{"formula": "Ge₅S₆", "sg": "F4̄3m", "case": "carriers: both", "xc": "a thermal average over PBEsol's bands (fitted to HSE06's)", "electron conductivity mass m*_c from the HSE06 band structure [m0]": 0.184}
{"formula": "ZnSnAsP", "sg": "Cc", "case": "at 600 K", "xc": "r2SCAN", "κ_ph [W m⁻¹ K⁻¹]": 9.9, "lattice thermal conductivity without isotope scattering [W m⁻¹ K⁻¹]": 10, "phonon thermal conductivity κ_ph in grains of size 100 nm [W m⁻¹ K⁻¹]": 4.0, "lattice contribution to the thermal diffusivity [mm²/s]": 5.8, "constant-volume volumetric heat capacity ρc_v [MJ/(m³ K)]": 1.70, "heat-capacity-weighted relative anharmonic linewidth (% of phonon frequency)": 2.0}